DFT results

[hybrid DFT (HSE06)] sphalerite (ZnS), complex of a Cl substitutional on S and a Cl substitutional on S (remark: the host may rearrange around Cl_S–Cl_S(0); shallow levels aren't counted): lowest stable charge = 0 e
[DFT (r2SCAN)] BaHOBr (space group P6_3mc): lowest optical phonon at the zone centre (negative if imaginary) = 23.81 cm⁻¹, mean electronic relative permittivity = 2.843, long-wavelength refractive index (mean over directions) = 1.686, birefringence (extraordinary less ordinary index) = 0.002